Simulation summary

According to r²SCAN, Cd2 Hg2 S2 Se1 Te1 (Amm2, #38) has a unit-cell volume of 463.1 Å³, a number of formula units Z of 2 and a volume per atom of 28.94 Å³.
According to HSE06, Rb1 Se1 Tl1 (R3m, #160) has a cell volume V (hexagonal axes) of 347.1 Å³ and a number of atoms in the cell of 9.
At the PBE level, Ca3 Li1 O6 Os1 (R-3c, #167) shows a volume of the conventional unit cell (hexagonal axes, 66 atoms) of 816.4 Å³ and a volume per atom of 12.37 Å³.
At the MACE-MPA-0 (machine-learned potential) level, Y2AlSnSi2 (P-1) shows a unit cell volume of 126.8 Å³ and a number of formula units Z of 1.
At the PBE level, Cu1 S2 Sb1 (R3m, #160) shows a volume of the unit cell (hexagonal axes, Z = 3) of 271.8 Å³ and a volume per atom of 22.65 Å³.
According to MACE-MPA-0 (machine-learned potential), Cl1 Mn2 Sb1 (P-6m2, #187) has a cell volume V of 86.63 Å³ and a number of formula units Z of 1.
At the r²SCAN level, Pt1 Ta5 (Cmmm, #65) shows a cell volume V (12 atoms) of 208.6 Å³.
At the MACE-MPA-0 (machine-learned potential) level, Al1 In1 O5 Zn2 (P6<sub>3</sub>/mmc, #194) shows a cell volume of 213.7 Å³, a number of formula units Z of 2 and a volume per atom of 11.87 Å³.
According to r²SCAN, delafossite YCuO2 (R-3m) has a cell volume (hexagonal axes) of 184.1 Å³, a number of atoms in the cell of 12 and a volume per atom of 15.34 Å³.
At the HSEsol level, C2 Si1 Ti3 (P6<sub>3</sub>/mmc, #194) shows a unit-cell volume of 139.1 Å³, a number of formula units Z of 2 and a volume per atom of 11.59 Å³.
According to PET-OMat-S (machine-learned potential), As4 Ga3 In1 (R3m, #160) has a volume of the unit cell (hexagonal axes) of 606.8 Å³, a number of formula units Z of 3 and a volume per atom of 25.28 Å³.
At the PET-MAD-S 1.6 (machine-learned potential) level, I1 La1 S4 Sc2 (P4/mmm, #123) shows a unit cell volume (8 atoms) of 248.1 Å³.